First-principles data

According to GFN1-xTB (tight binding), Mo$_2$SSe$_3$ (space group P-3m1) (remark: doubtful: it relaxed to a cell whose proportions differ from the given one's by over 8%) has a cell volume V of 236.2 Å³ and a number of formula units Z of 2.

According to GGA-PBEsol, Ge$_5$In$_2$Sn$_3$Sr$_4$Zn$_6$ (space group Fmm2) has a cell volume V of 1807 Å³, a number of atoms in the cell of 80 and a volume per atom of 22.59 Å³.

At the r²SCAN+SOC level, InGa2B2As5 (space group R3m) shows a cell volume V (hexagonal axes, Z = 3) of 604.0 Å³ and a volume per atom of 20.13 Å³.

According to GGA-PBEsol, RuIrNi3Al5 (space group P4mm) has a cell volume V (Z = 1) of 124.0 Å³.

According to HSE, K$_2$O$_{11}$Sb$_4$ (space group C2/m) has a cell volume V (68 atoms) of 1059 Å³.

According to r²SCAN, As$_2$O$_6$Sn (space group P-31m) has a cell volume V (9 atoms) of 111.7 Å³.

According to r²SCAN+rVV10, CdIn$_2$Sb$_4$Sn (space group Pmn2$_1$) has a cell volume V (Z = 2) of 552.5 Å³.

At the PET-OMat-S (machine-learned potential) level, Fe$_2$MgO$_3$ (space group C2/m) shows a cell volume V (Z = 4) of 248.4 Å³.